{"formula": "C12H16BrFN2Pd", "sg": "P-1", "xc": "r²SCAN+rVV10", "mean Bader charge (N) [e]": -1.31, "mean Bader charge (H) [e]": 0.09, "mean Bader charge (Pd) [e]": 0.55, "mean Bader charge (C) [e]": 0.16, "mean Bader charge (Br) [e]": -0.59, "mean Bader charge (F) [e]": -0.70}
{"formula": "Na2Mn3Br8", "sg": "R-3m", "xc": "r²SCAN+U+rVV10", "mean Bader charge (Na) [e]": 0.88, "mean Bader charge (Mn) [e]": 1.36, "mean Bader charge (Br) [e]": -0.73}
{"formula": "Ti3TaNb4", "sg": "Immm", "xc": "DFT (r2SCAN)", "mean Bader charge (Ti) [e]": 0.81, "mean Bader charge (Ta) [e]": -0.98, "mean Bader charge (Nb) [e]": -0.36}
{"formula": "ZrNbMn", "sg": "I4mm", "xc": "DFT (r2SCAN)", "mean Bader charge (Zr) [e]": 0.89, "mean Bader charge (Nb) [e]": -0.27, "mean Bader charge (Mn) [e]": -0.62}
{"formula": "BaTiGeO5", "sg": "C2/c", "xc": "DFT (r2SCAN)", "mean Bader charge (Ba) [e]": 1.62, "mean Bader charge (Ti) [e]": 2.38, "mean Bader charge (Ge) [e]": 2.44, "mean Bader charge (O) [e]": -1.29}
{"formula": "RbNa2NpO5", "sg": "Immm", "xc": "DFT (r2SCAN)", "mean Bader charge (Rb) [e]": 0.87, "mean Bader charge (Na) [e]": 0.89, "mean Bader charge (Np) [e]": 2.88, "mean Bader charge (O) [e]": -1.10}
{"formula": "Ce2CoSi3", "sg": "P6/mmm", "xc": "DFT (r2SCAN)", "mean Bader charge (Ce) [e]": 1.45, "mean Bader charge (Co) [e]": -0.78, "mean Bader charge (Si) [e]": -0.71}
{"formula": "C17H17I2N2P", "sg": "P-1", "xc": "r²SCAN+rVV10", "mean Bader charge (C) [e]": 0.00, "mean Bader charge (H) [e]": 0.07, "mean Bader charge (P) [e]": 1.73, "mean Bader charge (N) [e]": -1.30, "mean Bader charge (I) [e]": -0.21}